Computed values

Formula; Space group; Theory; Remark; Result
Au1 In1 La1 Pt1; R3m, rhombohedral; GGA-PBEsol; -; "volume of the unit cell (hexagonal axes, 12 atoms) 269.0 Å³; volume per atom 22.42 Å³"
Cu2 O1; Pn-3m, cubic; r²SCAN; -; volume of the unit cell (Z = 2) 76.62 Å³
hcp In; -; PET-OMAD-S (machine-learned potential); -; "volume of the unit cell 51.38 Å³; number of atoms in the cell 2"
BaSrZr2O6; Fm-3m; GGA-PBE; -; "volume of the unit cell 595.4 Å³; number of atoms in the cell 40"
Ni1 O8 S2; R3, rhombohedral; r²SCAN+U; -; "volume of the unit cell (hexagonal axes) 1368 Å³; number of formula units Z 9"
Hf4 S5 Se5 Zr1; P3m1, trigonal; HSE06+D3; -; "volume of the unit cell 363.8 Å³; number of formula units Z 1"
Pb2 Sn1 Te4 Zn1; P4/mmm, tetragonal; PET-MAD-S 1.6 (machine-learned potential); -; "volume of the unit cell 255.5 Å³; number of formula units Z 1"
Ba1 Ca1 O6 Zn4; C2/m, monoclinic; GGA-PBEsol; -; "volume of the unit cell 298.2 Å³; number of formula units Z 2; volume per atom 12.42 Å³"
Na2MoCl4; P4/mcc; r²SCAN+U+rVV10; -; "volume of the unit cell (14 atoms) 354.3 Å³; volume per atom 25.31 Å³"
Ag1 Li1 O1; F-43m, cubic; DFT-LDA; -; "volume of the unit cell (Z = 4) 142.9 Å³; volume per atom 11.91 Å³"
Ba5SrTe2Se4; C2/m; HSE; -; volume of the unit cell (24 atoms) 906.7 Å³
Ru4NiAl3Ge2; C2/m; GGA-PBEsol; -; volume of the unit cell (Z = 2) 259.2 Å³
In2 Se1; P-3m1, trigonal; r²SCAN+rVV10; -; volume of the unit cell (3 atoms) 80.93 Å³
brownmillerite Ca2MnGaO5; Pnma, orthorhombic; r²SCAN+U; -; "volume of the unit cell (36 atoms) 441.7 Å³; volume per atom 12.27 Å³"
Cr(OH)Br2·H2O; Cm, monoclinic; r²SCAN+U+rVV10; -; "volume of the unit cell 222.4 Å³; number of formula units Z 2; volume per atom 13.90 Å³"
Al3 Cu1 Mo2; P4/mmm, tetragonal; PET-OMat-S (machine-learned potential); -; "volume of the unit cell 90.26 Å³; number of formula units Z 1; volume per atom 15.04 Å³"
Zn3CrN4; Pmn21; r²SCAN; -; volume of the unit cell (Z = 2) 180.5 Å³
Al3 As2 Ga1 P2; Cmm2, orthorhombic; GGA-PBEsol; -; "volume of the unit cell 345.4 Å³; number of formula units Z 2"
cubic perovskite AgNbO3; -; LAK; -; "volume of the unit cell (5 atoms) 63.77 Å³; volume per atom 12.75 Å³"
O2 V1; Pnma, orthorhombic; PET-OMat-S (machine-learned potential); doubtful: it relaxed to a cell whose proportions differ from the given one's by over 8%; "volume of the unit cell 198.7 Å³; number of formula units Z 4"
Ba2Pt4GaSb3; P-4m2; r²SCAN; -; volume of the unit cell (10 atoms) 234.9 Å³
Co5Ni3; Cmmm; PET-OMat-S (machine-learned potential); -; "volume of the unit cell 173.0 Å³; number of atoms in the cell 16; volume per atom 10.82 Å³"
Yb5Rh4Ge10; P4/mbm; r²SCAN; -; volume of the unit cell (Z = 2) 720.1 Å³
Sn; Pm-3m; GFN1-xTB (tight binding); -; "volume of the unit cell 24.39 Å³; number of atoms in the cell 1; volume per atom 24.39 Å³"
Nb1 O8 Ti1 V2; Cmmm, orthorhombic; MACE-MPA-0 (machine-learned potential); -; volume of the unit cell (Z = 2) 266.6 Å³
Al2 Ga1 N2 P1; Cm, monoclinic; PET-OMat-S (machine-learned potential); -; "volume of the unit cell 164.5 Å³; number of formula units Z 2"
K1 N4 Na1 V2; P4/nmm, tetragonal; r²SCAN+rVV10; -; "volume of the unit cell 214.9 Å³; number of formula units Z 2; volume per atom 13.43 Å³"
N2 Zn3; P-3m1, trigonal; HSE; -; volume of the unit cell (Z = 1) 54.84 Å³
Na1 S1 Se1 Y1; R3m, rhombohedral; GGA-PBEsol; -; "volume of the unit cell (hexagonal axes) 281.6 Å³; number of atoms in the cell 12; volume per atom 23.47 Å³"
Br2 Pd1; C2/m, monoclinic; r²SCAN; -; "volume of the unit cell 176.0 Å³; number of formula units Z 2"
Hf8 Si1; I4/mmm, tetragonal; r²SCAN+SOC; -; "volume of the unit cell 375.2 Å³; number of formula units Z 2"
Cr2 P1; P21/m, monoclinic; r²SCAN; -; volume of the unit cell (6 atoms) 79.74 Å³